{"compound": "VS2", "space_group": "Pa-3", "method": "PBEsol", "remark": "another spin order may be lower", "total magnetic moment [μB per formula unit]": 1.38}
{"compound": "GeNb2O6", "space_group": "C2/c", "method": "r²SCAN", "total magnetic moment [μB per formula unit]": 0.00}
{"compound": "Ba2CoOsO6", "space_group": "I4/mmm", "method": "LDA", "remark": "not the ground state", "total magnetic moment [μB per formula unit]": 3.87}
{"compound": "Ti3Ag4", "space_group": "I4/mmm", "method": "PBEsol", "remark": "other calculations of this phase find no net moment", "total magnetic moment [μB per formula unit]": 0.51}
{"compound": "Ru2Co3Ag3", "space_group": "Pmm2", "method": "PBEsol", "remark": "another spin order may be lower", "total magnetic moment [μB per formula unit]": 7.97}
{"compound": "CuAlSi2P4", "space_group": "I-4", "method": "r²SCAN+rVV10", "total magnetic moment [μB per formula unit]": 0.00}
{"compound": "Gd3H2C3O11", "space_group": "P3", "method": "HSE06", "remark": "the magnetic order is undecided", "total magnetic moment [μB per formula unit]": 7.00}
{"compound": "SrFe2O2S2", "space_group": "P-3m1", "method": "r²SCAN", "total magnetic moment [μB per formula unit]": 0.00}
{"compound": "BaNpO3", "space_group": "Pm-3m", "method": "PBEsol", "remark": "other calculations of this phase find no net moment", "total magnetic moment [μB per formula unit]": 3.0}
{"compound": "ScZrAs", "space_group": "I4/mmm", "method": "r²SCAN", "total magnetic moment [μB per formula unit]": 0.00}
{"compound": "TiCoAs", "space_group": "Pnma", "method": "PBE", "total magnetic moment [μB per formula unit]": 0.00}
{"compound": "LaGaTe2", "space_group": "P21/m", "method": "r²SCAN+rVV10", "total magnetic moment [μB per formula unit]": 0.00}
{"compound": "CaCoF5", "space_group": "C2/m", "method": "HSE06", "total magnetic moment [μB per formula unit]": 0.00}
{"compound": "Ca2VO3", "space_group": "C2/m", "method": "HSEsol", "total magnetic moment [μB per formula unit]": 0.00}
{"compound": "ZrHg3", "space_group": "Pm-3m", "method": "PBE", "total magnetic moment [μB per formula unit]": 0.00}
{"compound": "Y2Be3B6O15", "space_group": "Cc", "method": "r²SCAN+rVV10", "total magnetic moment [μB per formula unit]": 0.00}